Calculated properties

With DD-RSH-CAM, we obtain for ordered Cd0.75Mg0.25S0.5Te0.5 (Pmm2) a theoretical energy band gap of 1.9 eV.
Calculations on MnPt3 (P6_3/mmc) with AM05 (remark: doubtful: it includes the strain energy of another functional's geometry) yield an E_f of -0.2 eV per atom.